Calculated properties

[r2SCAN] Ba2Pt2Al (space group C2/c): partial DOS of Ba 5d states at E_F per eV and Ba atom = 0.22, partial DOS of Pt 5d states at E_F per eV and Pt atom = 0.095, partial DOS of Al 3p states at E_F per eV and Al atom = 0.37
[r2SCAN] ErNiGe (space group Pnma): partial DOS of Er 5d states at E_F per eV and Er atom = 0.46, partial DOS of Ni 3d states at E_F per eV and Ni atom = 0.58, partial DOS of Ge 4s states at E_F per eV and Ge atom = 0.019, partial DOS of Ge 4p states at E_F per eV and Ge atom = 0.39
[r2SCAN] Ta6Mo (space group I4/mmm): partial DOS of Ta 5d states at E_F per eV and Ta atom = 0.95, partial DOS of Mo 4d states at E_F per eV and Mo atom = 0.91
[r²SCAN+U] Cu2CoO4 (space group Fd-3m): partial DOS of Cu 3d states at E_F per eV and Cu atom = 0.024, partial DOS of Co 3d states at E_F per eV and Co atom = 0.044, partial DOS of O 2p states at E_F per eV and O atom = 0.022
[r2SCAN] Mg3Au3Al2 (space group P63/mcm): partial DOS of Au 5d states at E_F per eV and Au atom = 0.059, partial DOS of Al 3p states at E_F per eV and Al atom = 0.37
[r²SCAN+rVV10] Ag4Br2Cl5 (space group P-1): partial DOS of Ag 4d states at E_F per eV and Ag atom = 0.42, partial DOS of Br 4p states at E_F per eV and Br atom = 0.70, partial DOS of Cl 3p states at E_F per eV and Cl atom = 0.35
[r2SCAN] SrNiGe2 (space group Cmcm): partial DOS of Sr 4d states at E_F per eV and Sr atom = 0.36, partial DOS of Ni 3d states at E_F per eV and Ni atom = 0.66, partial DOS of Ge 4s states at E_F per eV and Ge atom = 0.060, partial DOS of Ge 4p states at E_F per eV and Ge atom = 0.39
[r2SCAN] Y8CP3Se4 (space group R-3m): partial DOS of Y 4d states at E_F per eV and Y atom = 0.50, partial DOS of C 2p states at E_F per eV and C atom = 0.076, partial DOS of P 3p states at E_F per eV and P atom = 0.075, partial DOS of Se 4p states at E_F per eV and Se atom = 0.074